{"compound": "HgCd3Mg2Te6", "space_group": "P3m1", "method": "r2SCAN", "remark": "without LO-TO splitting", "highest phonon wavenumber at q = 0 (without LO–TO splitting) [cm-1]": 271}
{"compound": "Ni3TaSe4", "space_group": "P-43m", "method": "r2SCAN", "ħω_p [eV]": 1.32, "square root of the mean-square Fermi velocity [×10⁵ m/s]": 2.21, "λ × ρ0 [×10⁻¹⁶ Ω m²]": 67.0, "transport spin polarization [%]": -100}